Computed values

Ba2CrO6Ta in No. 225 by r²SCAN (remark: not the ground state) -> highest phonon frequency at q = 0 for the cell used in the calculation 790.9 1/cm, maximum local spin moment 2.553 Bohr magnetons
La2NbAsO8 in I-4m2 by AM05 -> highest phonon frequency at q = 0 for the cell used in the calculation 867.3 1/cm
H3LiS2 in No. 12 by PBEsol+D3 -> highest phonon frequency at q = 0 for the cell used in the calculation 2533 1/cm
BaNiO2S2Sr2 in No. 1 by r²SCAN -> highest phonon frequency at q = 0 for the cell used in the calculation 600.3 1/cm, maximum local spin moment 1.412 Bohr magnetons
ordered In0.5Ga0.5Sb0.5As0.5 in No. 9 by r²SCAN -> highest phonon frequency at q = 0 for the cell used in the calculation 245.5 1/cm, InGaAs2–InGaSb2 mixing energy (I-42d endmembers as reference) 14.56 meV atom⁻¹
Cs2KNb2O8Y in No. 156 by r²SCAN+D3(BJ) -> highest phonon frequency at q = 0 for the cell used in the calculation 895.8 1/cm
Cd2S2Se3TeZn4 in No. 5 by r²SCAN -> highest phonon frequency at q = 0 for the cell used in the calculation 288.2 1/cm
O5Ra3SSr3 in No. 8 by r²SCAN -> highest phonon frequency at q = 0 for the cell used in the calculation 383.7 1/cm, RaSrS2–RaSrO2 mixing energy (R-3m endmembers as reference) 55.04 meV atom⁻¹
Cs4GaI5 in No. 79 by r²SCAN -> highest phonon frequency at q = 0 for the cell used in the calculation 111.7 1/cm
As3Sr in No. 12 by PBEsol -> highest phonon frequency at q = 0 for the cell used in the calculation 244.8 1/cm
BeK4P2 in No. 166 by r²SCAN -> highest phonon frequency at q = 0 for the cell used in the calculation 872.8 1/cm
BaCdCu4O6 in No. 12 by PBEsol (remark: doubtful: it relaxed to a cell whose proportions differ from the given one's by over 8%) -> highest phonon frequency at q = 0 for the cell used in the calculation 623.5 1/cm, BaCu2O3–CdCu2O3 mixing energy (Cmmm endmembers as reference) 33.21 meV atom⁻¹